Calculated properties

Q: What does r2SCAN meta-GGA give for Hf4CuZnN2 (P-6m2)?
A: The cell volume V (Z = 1) is 121.7 Å³.

Task: estimate the r2SCAN meta-GGA result for orthorhombic Bi₂RbF₇ (Pmmn).
Answer: volume of the unit cell 360.4 Å³ and number of atoms in the cell 20

Task: estimate the r2SCAN meta-GGA result for Rb3Au7 (Cmmm).
Answer: cell volume (Z = 2) 551.0 Å³ and volume per atom 27.55 Å³

Q: What does PET-OMAD-S (machine-learned potential) give for tetragonal Cu₂BeGeTe₄ (I4̄2m)?
A: The unit cell volume (Z = 2) is 404.0 Å³.

Task: estimate the GFN1-xTB (tight binding) result for monoclinic Mo₂ZrHfS₈ (Pm) (remark: doubtful: it relaxed to a cell whose proportions differ from the given one's by over 8%).
Answer: volume of the conventional unit cell 232.6 Å³ and number of formula units Z 1

Q: What does r2SCAN meta-GGA give for hexagonal VNbCN (P6̄m2)?
A: The conventional cell volume (Z = 2) is 81.79 Å³ and the volume per atom is 10.22 Å³.

Q: What does r2SCAN meta-GGA give for orthorhombic perovskite barium zirconium trisulfide?
A: The unit cell volume is 495.6 Å³ and the number of formula units Z is 4.

Task: estimate the SOGGA11 result for monoclinic Mo₃Ta₄ (C2/m).
Answer: volume of the conventional unit cell 239.2 Å³, number of formula units Z 2 and volume per atom 17.09 Å³

Q: What does r2SCAN meta-GGA give for Zr5Pt3 (P-4m2)?
A: The unit cell volume (8 atoms) is 152.8 Å³.

Q: What does r2SCAN+rVV10 give for tetragonal PtRb₂Cl₄F₂ (I4/mmm)?
A: The unit-cell volume is 431.8 Å³ and the number of formula units Z is 2.

Task: estimate the r2SCAN meta-GGA result for orthorhombic Ga₂Zn₁₀Mg (Fmmm).
Answer: unit-cell volume (52 atoms) 810.7 Å³ and volume per atom 15.59 Å³

Q: What does DFT (PBE) give for rhombohedral MoW (R3̄m)?
A: The unit-cell volume (hexagonal axes, 6 atoms) is 98.17 Å³.

Q: What does r2SCAN+SOC give for tetragonal Al₂AuTi₃ (P4/mmm)?
A: The cell volume (Z = 1) is 97.11 Å³.

Q: What does MACE-MPA-0 (machine-learned potential) give for rhombohedral Ag₇NaO₄ (R3̄m)?
A: The unit cell volume (hexagonal axes) is 686.6 Å³ and the number of atoms in the cell is 36.

Task: estimate the r2SCAN meta-GGA result for BaCuZnGa (R3m).
Answer: unit cell volume (hexagonal axes) 282.1 Å³ and number of formula units Z 3

Task: estimate the r2SCAN meta-GGA result for tetragonal Bi₂NiSc (P4/nmm).
Answer: unit cell volume (8 atoms) 178.6 Å³ and volume per atom 22.32 Å³

Q: What does vdW-DF give for zinc-blende silver monoiodide?
A: The unit cell volume (Z = 4) is 318.4 Å³.

Q: What does MACE-MPA-0 (machine-learned potential) give for cubic In₃K (Fm3̄m)?
A: The unit cell volume is 480.3 Å³, the number of atoms in the cell is 16 and the volume per atom is 30.02 Å³.

Task: estimate the rVV10 result for rhombohedral PtNa₂I₆ (R3̄).
Answer: volume of the conventional unit cell (hexagonal axes) 945.0 Å³ and number of formula units Z 3

Q: What does r2SCAN meta-GGA give for Ac3BiSe3 (R3c)?
A: The volume of the conventional unit cell (hexagonal axes) is 1342 Å³ and the number of atoms in the cell is 42.

Task: estimate the HSE06 hybrid DFT result for orthorhombic IrTiGeSi (Cmmm) (remark: doubtful: it relaxed to a cell whose proportions differ from the given one's by over 8%).
Answer: volume of the unit cell 229.1 Å³ and number of atoms in the cell 16

Task: estimate the r2SCAN+rVV10 result for monoclinic Sn₄TeSe₃ (Pm).
Answer: volume of the unit cell 229.4 Å³ and number of atoms in the cell 8

Q: What does DFT (PBEsol) give for orthorhombic Cd₂ZnMg₂O₅ (Imm2)?
A: The unit cell volume is 268.5 Å³, the number of atoms in the cell is 20 and the volume per atom is 13.42 Å³.

Task: estimate the r2SCAN meta-GGA result for rhombohedral Sn₄Sb₃ (R3̄m).
Answer: unit cell volume (hexagonal axes, Z = 3) 623.1 Å³

Q: What does r2SCAN meta-GGA give for W-phase Zn₂MgY?
A: The cell volume V (Z = 4) is 312.5 Å³.

Q: What does DFT (PBE) give for alpha-Ta2C (P-3m1)?
A: The cell volume V is 41.93 Å³ and the number of formula units Z is 1.

Q: What does DFT (PBEsol) give for rhombohedral BiHfSr₂O₆ (R3)?
A: The unit-cell volume (hexagonal axes, Z = 3) is 437.0 Å³ and the volume per atom is 14.57 Å³.

Task: estimate the r2SCAN+U result for orthorhombic Sc₂Cu₂Ba₄O₉ (Fmmm).
Answer: volume of the conventional unit cell 1092 Å³ and number of formula units Z 4

Task: estimate the r2SCAN meta-GGA result for orthorhombic CoTiZr (Pnma).
Answer: volume of the unit cell (12 atoms) 198.5 Å³ and volume per atom 16.54 Å³

Task: estimate the MS-B86bl result for WRuAl2 (P4/mmm).
Answer: unit cell volume (Z = 1) 58.14 Å³ and volume per atom 14.54 Å³

Q: What does r2SCAN meta-GGA give for tetragonal Ca₂Na (I4/mmm)?
A: The volume of the unit cell is 245.8 Å³ and the number of atoms in the cell is 6.

Q: What does vdW-DF3-opt2 give for tetragonal InWTi₂ (P4/mmm)?
A: The volume of the unit cell (4 atoms) is 68.79 Å³.